Computed values

Within r²SCAN+U, CsNiNbO2F4 in C2 is found to have a volume of the conventional unit cell (Z = 4) of 578.9 Å³.